First-principles data

According to HSE, orthorhombic AgAuBa$_4$Mg$_2$Sn$_4$ (#44) has a cell volume V (24 atoms) of 811.3 Å³. According to optB88-vdW, rhombohedral P$_2$PbSi (#160) has a volume of the conventional unit cell (hexagonal axes) of 327.7 Å³ and a number of formula units Z of 3. According to GGA-PBEsol, tetragonal MgMnP (#129) has a unit cell volume of 84.37 Å³, a number of atoms in the cell of 6 and a volume per atom of 14.06 Å³. At the GGA-PBEsol level, monoclinic Ag$_2$Cu$_5$ (#15) shows a unit cell volume (28 atoms) of 364.8 Å³. According to MACE-MPA-0 (machine-learned potential), monoclinic Ag$_2$PbTe$_3$ (#9) has a unit-cell volume of 846.4 Å³ and a number of atoms in the cell of 24. According to BEEF-vdW, trigonal CN$_5$Ta$_5$V (#156) has a conventional cell volume of 128.9 Å³ and a number of atoms in the cell of 12. According to r²SCAN+D3(BJ), trigonal Se$_6$Sn$_2$Zr (#162) has a unit cell volume (9 atoms) of 239.4 Å³ and a volume per atom of 26.60 Å³. According to GGA-PBEsol, cubic CaF$_6$RbRh (#216) has a unit-cell volume of 499.1 Å³ and a number of formula units Z of 4. According to GGA-PBEsol, rhombohedral CdMgSe$_3$Zn (#160) has a cell volume V (hexagonal axes) of 459.0 Å³ and a number of atoms in the cell of 18. According to GGA-PBEsol, tetragonal Al$_2$BaS$_4$ (#97) has a cell volume V of 345.9 Å³ and a number of atoms in the cell of 14. According to r²SCAN+U, NiCr3O6 (R-3) has a volume of the unit cell (hexagonal axes) of 579.0 Å³, a number of formula units Z of 6 and a volume per atom of 9.650 Å³. According to r²SCAN, La2Au (P-62m) has a unit-cell volume (9 atoms) of 269.6 Å³. At the vdW-DF3-opt2 level, trigonal CNP$_2$Ta$_4$ (#164) shows a unit-cell volume (Z = 1) of 106.8 Å³ and a volume per atom of 13.35 Å³. According to r²SCAN+U, monoclinic Ca$_2$FeO$_6$Ta (#11) has a unit cell volume of 234.8 Å³ and a number of formula units Z of 2. According to MACE-MPA-0 (a learned potential that was trained on PBE), at its own relaxed structure and not DFT's, B-type O$_3$Sm$_2$ has a volume of the unit cell of 456.6 Å³ and a number of formula units Z of 6. At the GGA-PBEsol level, rhombohedral BaCuMg$_2$ (#160) shows a cell volume (hexagonal axes, 12 atoms) of 336.2 Å³. At the HSE level, tetragonal AgCl$_4$In (#82) (remark: doubtful: it relaxed to a cell whose proportions differ from the given one's by over 8%) shows a cell volume (12 atoms) of 429.6 Å³. According to r²SCAN, monoclinic NeS$_4$V$_2$ (#12) has a cell volume V (14 atoms) of 325.9 Å³. At the r²SCAN level, tetragonal Ni$_2$PdSn (#123) shows a conventional cell volume of 55.02 Å³, a number of formula units Z of 1 and a volume per atom of 13.76 Å³. According to EAM (force field), WMoCo6 (P-6m2) has a volume of the conventional unit cell (8 atoms) of 97.35 Å³ and a volume per atom of 12.17 Å³. According to r²SCAN, orthorhombic B$_4$Cr (#71) has a cell volume (Z = 2) of 73.61 Å³. At the AM05 level, orthorhombic EuLiPSe$_4$ (#40) shows a unit cell volume (Z = 4) of 693.3 Å³. At the r²SCAN+U+rVV10 level, trigonal Br$_6$CsNpV (#149) shows a unit cell volume (Z = 1) of 354.3 Å³. At the HSE level, hexagonal SeTi (#187) shows a cell volume (Z = 1) of 33.25 Å³. At the GGA-PBEsol level, orthorhombic CdMgSe$_4$Zn$_2$ (#38) shows a cell volume of 417.0 Å³ and a number of formula units Z of 2. According to PBE+U, rhombohedral MnO$_6$Sr$_4$ (#167) has a unit-cell volume (hexagonal axes, Z = 6) of 984.7 Å³. At the r²SCAN level, HfZr3Ru4Sb4 (P-43m) shows a unit cell volume of 250.9 Å³, a number of atoms in the cell of 12 and a volume per atom of 20.91 Å³. At the r²SCAN level, orthorhombic InLa$_5$ (#65) shows a conventional cell volume (12 atoms) of 409.7 Å³ and a volume per atom of 34.14 Å³. At the r²SCAN level, tetragonal EuRe$_2$Si$_2$ (#139) shows a conventional cell volume of 176.1 Å³ and a number of formula units Z of 2. At the HSE06+D3(BJ) level, rhombohedral Ag$_2$Cl$_6$Ir (#148) shows a volume of the conventional unit cell (hexagonal axes) of 588.5 Å³ and a number of atoms in the cell of 27. According to r²SCAN, trigonal Cl$_6$IrK$_3$ (#163) has a cell volume V of 627.0 Å³ and a number of atoms in the cell of 20. According to BLYP, sphalerite-type CdTe has a unit cell volume of 301.9 Å³ and a number of atoms in the cell of 8.